Within r2SCAN, RbNdO2 (space group R-3m) (remark: 4f levels left out) is found to have an E_above_hull of 0.0 meV per atom and a volumetric mass density of 5.75 g/cm^3.
Within r2SCAN, ScInTeO6 (space group P-31c) is found to have an E_above_hull of 72 meV per atom, a cohesion energy of 4.93 eV per atom, a volumetric mass density of 5.87 g/cm^3 and a DFT+SOC formation energy of -2.058 eV per atom.
Within r2SCAN, Na6InCl8 (space group Fm-3m) is found to have an E_above_hull of 54 meV per atom, a cohesion energy of 3.16 eV per atom and a volumetric mass density of 2.48 g/cm^3.
Ba2Ta2O7 (space group Imma) was studied in r2SCAN, where its E_above_hull equals 52 meV per atom, its cohesion energy equals 6.88 eV per atom, its volumetric mass density equals 7.62 g/cm^3 and its DFT+SOC formation energy equals -3.252 eV per atom.
When InSbO4 (monoclinic) is measured, the density is 6.89 g/cm³. InSbO4 (space group P21/c) was studied in r2SCAN, where its E_above_hull equals 12 meV per atom, its cohesion energy equals 4.43 eV per atom, its volumetric mass density equals 6.94 g/cm^3 and its DFT+SOC formation energy equals -1.703 eV per atom.
Within r2SCAN, NaLi2Np3Se6 (space group C2/m) is found to have an E_above_hull of 15 meV per atom, a cohesion energy of 4.46 eV per atom, a volumetric mass density of 6.61 g/cm^3 and a DFT+SOC formation energy of -1.708 eV per atom.
Na2PtO3 (space group Fddd) was studied in r2SCAN, where its E_above_hull equals 0.0 meV per atom, its cohesion energy equals 4.06 eV per atom, its volumetric mass density equals 7.20 g/cm^3 and its DFT+SOC formation energy equals -1.351 eV per atom.
Within r2SCAN+U, RbCa2CeCl8 (space group P2/m) is found to have an E_above_hull of 68 meV per atom and a volumetric mass density of 2.58 g/cm^3.
Within r2SCAN+rVV10, C14H12N2O4SZn (space group P-1) is found to have an E_above_hull of 182 meV per atom, a cohesion energy of 5.08 eV per atom and a volumetric mass density of 1.91 g/cm^3.
Within r2SCAN, Na4InSbO6 (space group C2) is found to have an E_above_hull of 0.0 meV per atom, a cohesion energy of 4.06 eV per atom, a volumetric mass density of 4.86 g/cm^3 and a DFT+SOC formation energy of -1.869 eV per atom.
Within r2SCAN+U, Ba2CeCo2O6 (space group C2/m) is found to have an E_above_hull of 64 meV per atom and a volumetric mass density of 5.77 g/cm^3.
Cu2HfSe2S (space group C2/m) was studied in r2SCAN, where its E_above_hull equals 5 meV per atom, its cohesion energy equals 4.61 eV per atom, its volumetric mass density equals 6.79 g/cm^3 and its DFT+SOC formation energy equals -0.912 eV per atom.
Ba2LaMoO6 (space group P2_1/c) was studied in r2SCAN+U, where its E_above_hull equals 19 meV per atom and its volumetric mass density equals 6.29 g/cm^3.
C20H12Cl2HgN2 (space group P2/c) was studied in r2SCAN+rVV10, where its E_above_hull equals 339 meV per atom, its cohesion energy equals 5.20 eV per atom, its volumetric mass density equals 2.07 g/cm^3 and its DFT+SOC formation energy equals 0.075 eV per atom.
Rb3IO5 (space group Cmcm) was studied in r2SCAN, where its E_above_hull equals 0.0 meV per atom, its cohesion energy equals 3.20 eV per atom, its volumetric mass density equals 4.40 g/cm^3 and its DFT+SOC formation energy equals -1.228 eV per atom.
Within r2SCAN, Tb6TcO12 (space group R-3) (remark: 4f levels left out) is found to have an E_above_hull of 0.0 meV per atom, a volumetric mass density of 7.98 g/cm^3 and a total magnetic moment without the 4f contribution of 1 μB per formula unit.
Li2MnCl5 (space group Cm) was studied in r2SCAN+U, where its E_above_hull equals 37 meV per atom and its volumetric mass density equals 2.18 g/cm^3.
paracelsian-type SrGa2Si2O8 was studied in r2SCAN, where its E_above_hull equals 0.0 meV per atom, its cohesion energy equals 5.82 eV per atom and its volumetric mass density equals 3.79 g/cm^3.
Pb5SnBr12 (space group C2/m) was studied in r2SCAN+rVV10, where its E_above_hull equals 42 meV per atom, its cohesion energy equals 3.02 eV per atom, its volumetric mass density equals 5.59 g/cm^3 and its DFT+SOC formation energy equals -0.895 eV per atom.
Within r2SCAN+U, K2WF7 (space group C2/c) is found to have an E_above_hull of 31 meV per atom and a volumetric mass density of 3.99 g/cm^3.
CdZn2S3 (space group Cc) was studied in r2SCAN, where its E_above_hull equals 10 meV per atom, its cohesion energy equals 3.06 eV per atom and its volumetric mass density equals 4.40 g/cm^3.
Within r2SCAN+rVV10, GaTeSe2 (space group P1) is found to have an E_above_hull of 109 meV per atom, a cohesion energy of 3.07 eV per atom, a volumetric mass density of 4.93 g/cm^3 and a DFT+SOC formation energy of -0.336 eV per atom.
CsNaBaBr4 (space group P2_1/m) was studied in r2SCAN+rVV10, where its E_above_hull equals 103 meV per atom, its cohesion energy equals 3.54 eV per atom and its volumetric mass density equals 3.83 g/cm^3.
Within r2SCAN, Na2Cu2TeSe (space group P-6m2) is found to have an E_above_hull of 47 meV per atom, a cohesion energy of 3.10 eV per atom, a volumetric mass density of 4.79 g/cm^3 and a DFT+SOC formation energy of -0.638 eV per atom.
CsPaI6 (space group R-3m) was studied in r2SCAN+rVV10, where its E_above_hull equals 0.0 meV per atom, its cohesion energy equals 3.31 eV per atom, its volumetric mass density equals 4.93 g/cm^3 and its DFT+SOC formation energy equals -1.268 eV per atom.
Measurements on Eu2GeSe4 (P21/m) find a density of 5.77 g/cm³ (β, monoclinic, powder, 673 K, calculated from X-ray cell). Eu2GeSe4 (space group P2_1/m) was studied in r2SCAN+rVV10, where its E_above_hull equals 34 meV per atom, its cohesion energy equals 4.26 eV per atom and its volumetric mass density equals 6.10 g/cm^3.
CaCu2S2 (space group Pnma) was studied in r2SCAN, where its E_above_hull equals 56 meV per atom, its cohesion energy equals 4.22 eV per atom and its volumetric mass density equals 4.53 g/cm^3.
CsTi2Br7 (space group P2_1/m) was studied in r2SCAN+U+rVV10, where its E_above_hull equals 0.0 meV per atom and its volumetric mass density equals 4.23 g/cm^3.
Within r2SCAN+rVV10, Ba3CaI8 (space group Cm) is found to have an E_above_hull of 51 meV per atom, a cohesion energy of 3.69 eV per atom, a volumetric mass density of 4.45 g/cm^3 and a DFT+SOC formation energy of -1.965 eV per atom.
Within r2SCAN+rVV10, SbOF3 (space group Cmcm) is found to have an E_above_hull of 23 meV per atom, a cohesion energy of 3.82 eV per atom, a volumetric mass density of 5.08 g/cm^3 and a DFT+SOC formation energy of -2.148 eV per atom.
K3ReO2(CN)4 (space group P-1) was studied in r2SCAN, where its E_above_hull equals 126 meV per atom, its cohesion energy equals 5.31 eV per atom, its volumetric mass density equals 2.72 g/cm^3 and its DFT+SOC formation energy equals -0.637 eV per atom.
KUCl5 (space group C2/c) was studied in r2SCAN+U, where its E_above_hull equals 28 meV per atom and its volumetric mass density equals 3.07 g/cm^3.